According to DFT (r2SCAN), ScTa5 (Cmmm) has a cell volume V of 224.6 Å³ and a number of formula units Z of 2.
According to hybrid DFT (HSE06), Ca2Pd2TeSeO12 (C2) has a conventional cell volume (Z = 2) of 448.1 Å³.
At the DFT (LDA) level, GeSb3 (R-3m) shows a unit cell volume (hexagonal axes, Z = 6) of 652.3 Å³.
At the DFT (PBE) level, B1 HfC shows a unit-cell volume (8 atoms) of 100.4 Å³.
At the PET-OMat-S (machine-learned potential) level, Tl2SiSTe2 (I4mm) shows a volume of the unit cell (Z = 2) of 392.9 Å³.
At the LAK level, InGaAlSb3 (P3m1) shows a unit cell volume (6 atoms) of 197.7 Å³.
According to SevenNet-l3i5 (machine-learned potential), Cs2TeO2F4 (I4/mmm) has a unit-cell volume of 413.3 Å³ and a number of formula units Z of 2.
At the DFT (r2SCAN) level, Sr2IrO5 (Pna21) shows a conventional cell volume of 871.0 Å³ and a number of atoms in the cell of 64.
According to hybrid DFT (HSE06), BaPt2Li4 (I4/mmm) has a unit cell volume of 246.0 Å³ and a number of atoms in the cell of 14.
According to SevenNet-l3i5 (machine-learned potential), CuZnO2 (I41/amd) has a volume of the conventional unit cell (Z = 4) of 157.3 Å³ and a volume per atom of 9.830 Å³.
According to DFT (r2SCAN), LaCoBN (P4/nmm) has a conventional cell volume (Z = 2) of 101.9 Å³.
According to DFT (r2SCAN), PtAg4 (C2/m) has a cell volume of 167.6 Å³ and a number of atoms in the cell of 10.
At the DFT (r2SCAN) level, BiPtSe (P213) shows a volume of the unit cell (12 atoms) of 275.2 Å³ and a volume per atom of 22.93 Å³.
According to DFT (r2SCAN), NaAgGa2Te4 (I-4) has a cell volume of 518.7 Å³ and a number of formula units Z of 2.
According to r²SCAN+rVV10, Lu3CuO6 (P-1) has a unit cell volume (10 atoms) of 120.6 Å³.
At the DFT (PBEsol) level, BaAuGe (P-6m2) shows a unit cell volume of 81.65 Å³ and a number of formula units Z of 1.
According to r²SCAN+rVV10, Be(OH)2 (P-4m2) has a unit-cell volume of 32.80 Å³ and a number of atoms in the cell of 5.
According to DFT (PBE), ordered Hg0.125Zn0.875Se0.875S0.125 (Pm) has a cell volume V of 383.8 Å³ and a number of atoms in the cell of 16.
According to DFT (r2SCAN), Sr4NiPtZn2N2 (I4/mmm) has a unit cell volume of 436.2 Å³, a number of formula units Z of 2 and a volume per atom of 21.81 Å³.
At the DFT (r2SCAN) level, CaRu2GaP (I4mm) shows a conventional cell volume (10 atoms) of 170.3 Å³.
At the r²SCAN+SOC level, V2Al (Fmmm) shows a unit cell volume of 165.8 Å³, a number of formula units Z of 4 and a volume per atom of 13.81 Å³.
According to optB88-vdW, Hf3ZrTi2N6 (C2/m) has a unit cell volume (24 atoms) of 265.8 Å³.
At the r²SCAN+U level, CsNiMnF6 (Imma) shows a cell volume V (36 atoms) of 555.8 Å³.
According to r²SCAN+D4, ThTeIF (P21/m) has a cell volume V of 249.5 Å³, a number of atoms in the cell of 8 and a volume per atom of 31.19 Å³.